Calculated properties

Compound	Symmetry	System	Theory	Lowest optical phonon frequency at Γ (imaginary shown as negative) [cm^-1]
RhAgCu₂	P4/mmm	fixed NiAgCu₂ cell	MACE-MPA-0 (machine-learned potential)	131.5